Calculated properties

monoclinic ZrTe2Se [P21/m] | r2SCAN+D4 | R at 633 nm 45 % | α_sol (flat surface) 58 %
rhombohedral SrSn2As2 (strontium tin arsenide) [R-3m], wavelength: 633, thickness: 10 | DFT (PBE) | R at 633 nm 48 % | plasmonic figure of merit −ε′/ε″ at 633 nm 0.00 | L* 77 | color coordinate a* -2 | CIELAB b* -7 | C* (CIE L*C*h) 7